DFT results

Compound, Symmetry, Case, Method, Remark, Result
NbMo3S4Se4, Pmm2, "neutral Se-on-Mo antisite (site 1 of 3), 24-atom cell, from the pure elements", HSE06+D3(BJ), doubtful: it includes the strain energy of another functional's geometry, formation energy 5.66 eV
ZrTa₂C₂ (zirconium tantalum carbide), C2/c, (131) face, r²SCAN, -, surface energy 2.14 J/m2
Pm-3m MgAg(100) on Pnma NiSi(011), -, -, r2SCAN+rVV10, -, work of separation 2.39 J/m²; shortest distance across 2.49 Å; contact potential -0.506 eV
zinc-blende BeSe, F4̄3m, Li substituting for Be, r2SCAN with HSE06 band edges, further charges may be stable, transition level above valence band (0/-1) 0.75 eV; transition level below conduction band (0/-1) 2.74 eV
Ti₅₈Ca₂₄La₁₂W₆ metallic glass, -, -, r²SCAN, a learned potential made the glass; the alloy has partly unmixed, density 4.23 g/cm³
Li₂MgCl₄ (lithium magnesium chloride), Cmmm, -, rSCAN, -, electron effective mass 0.41 m_e
intermetallic La₂YPt₂, P4/mbm, "neutral interstitial La, 30-atom cell", r²SCAN, -, largest shift of a host atom 0.704 Å
YLiO₂ (yttrium lithium oxide), P6₃/mmc, -, AM05, -, hole mass (harmonic mean over directions) 1.308 m_e
SrMg₂VF₈ (strontium magnesium vanadium fluoride), Cmmm, -, r2SCAN+U and HSE06, -, static dielectric constant 7.1
intermetallic Zr₅Co₂, C2/c, -, r²SCAN, -, colour CIELAB (L*) 80; colour CIELAB (a*) 0.00; colour CIELAB (b*) 2; colour CIELAB (C*) 2
monolayer MoTe2 on ZrTe2, -, -, r2SCAN+rVV10, -, unrelaxed work of separation 0.271 J/m²; spacing 3.73 Å; work function of the contact 5.04 eV; change of vacuum level on adding the sheet -0.167 eV
Mg5Pd4Ni, P4/mmm, -, BEEF-vdW, doubtful: it includes the strain energy of another functional's geometry, formation energy -0.60 eV/atom
ordered Mo₁.₅W₁.₅Ge, R32, 1 + 1 superlattice, r²SCAN, -, density 13.44 g/cm³; mean distance to the nearest neighbour 2.547 Å; lattice constant a 7.006 Å; lattice constant c 8.582 Å; mean distance from Mo to its 14 nearest neighbours 2.879 Å; mean distance from W to its 14 nearest neighbours 2.879 Å
amorphous Si67H23N10 at 2.330 g/cm³, -, -, r2SCAN+rVV10, a learned potential made the glass, harmonic heat capacity (500 K) 0.978 J/(g K); harmonic heat capacity (600 K) 1.03 J/(g K)
Ba₃Ti₃O₆(BO₃)₂, P6̄2m, -, r²SCAN, -, density 4.99 g/cm³; energy above competing phases 14 meV/atom; cohesive energy 6.55 eV/atom
Ag₂FeInO₄ (silver iron indium oxide), P3̄m1, -, r2SCAN+SOC, -, magnetic anisotropy constant 0.34 MJ/m³; magnetic anisotropy energy 0.23 meV per magnetic atom
intermetallic SrAuZn₂Al, Imm2, -, r²SCAN, -, interband ε2 (3 eV) 7.8; interband ε2 (5 eV) 4.3
Ni₆Be₅B (nickel beryllium boride), Cmmm, -, r²SCAN, -, absorption of a small sphere in water (400 to 700 nm) 21 μm²/μm³; absorption of a small sphere in water (700 to 1350 nm) 6.2 μm²/μm³
intermetallic Zn₆Ga₂Al, C2/m, -, r²SCAN, -, interband ε2 (3 eV) 12; interband ε2 (5 eV) 2.2
KNaEuNbO₅, P4/nmm, -, r²SCAN, -, bulk modulus 83 GPa
LaNpBr₆ (lanthanum neptunium bromide), P6̄, -, r2SCAN+U, -, site moments (Np) 3.85 μB
Zn0.9375Mg0.0625Se/GaAs0.9375Sb0.0625 on GaAs0.9375Sb0.0625(110), -, -, HSE06+SOC, -, hole barrier from the first layer into the second -1.118 eV; theoretical first layer's gap 2.342 eV; theoretical second layer's gap 1.107 eV
Ti10Si7, P-31m, "(0001) surface, ending in half a plane of Ti2Si over 3 Si", r²SCAN, -, surface energy 1.90 J/m2
La2Ag2Al3, C2/m, -, r²SCAN, -, states at the Fermi level 0.56 per eV per atom
GaBN₂, P4̄m2, -, HSE06, -, theoretical smallest direct gap 4.913 eV
BaMnZnF₆ (barium manganese zinc fluoride), P312, -, mBEEF, -, largest spin moment on one atom 4.639 μB
intermetallic HfCuNi₃Zn, R3m, -, HSE06, -, volume 12.9 Å³/atom
Mg2HgCdZn2As4, I41cd, -, r²SCAN, -, formation energy -0.33 eV/atom
ordered Sr₀.₅Ca₀.₅ZnF₄, I4̄, -, r²SCAN, -, largest Pockels coefficient 0.25 pm/V; largest n3r 0.85 pm/V; largest n3r over the permittivity along the field 0.09 pm/V
SrLa₂O₄ (strontium lanthanum oxide), Fd3̄m, "La-on-Sr antisite, in the growth that favours it most", r2SCAN with HSE06 band edges, further charges may be stable, formation energy with Fermi level in mid gap -1.56 eV
CaPoO₃, Pna2₁, -, r²SCAN, -, formation energy -2.01 eV/atom
Ta2WFe, P4/mmm, spins alternating (110) planes, r2SCAN-L, doubtful: it includes the strain energy of another functional's geometry, energy relative to the ferromagnetic start 111.0 meV per Fe atom